DFT results

parkerite-type Bi2Ni3Se2 / r2SCAN+rVV10 / total spin moment: 0.00 μB/formula unit
Pd2S (I4_1/a) / r2SCAN+rVV10 / total spin moment: 0.00 μB/formula unit